Computed values

Ta<sub>4</sub>Ti in C2/m; r2SCAN; minimum directional plasma frequency: 5.83 eV; free-carrier plasma frequency along the direction where it is highest: 6.46 eV; plasma frequency ω<sub>p</sub> along a: 5.93 eV; plasma energy along the b direction: 5.83 eV; c-axis plasma frequency: 6.45 eV; rms electron velocity at the Fermi level: 4.12 10⁵ m/s
Ti<sub>4</sub>CO<sub>5</sub> in C2/m; r2SCAN; minimum directional plasma frequency: 1.43 eV; free-carrier plasma frequency along the direction where it is highest: 3.14 eV; plasma frequency ω<sub>p</sub> along a: 1.64 eV; plasma energy along the b direction: 3.14 eV; c-axis plasma frequency: 2.47 eV; rms electron velocity at the Fermi level: 2.49 10⁵ m/s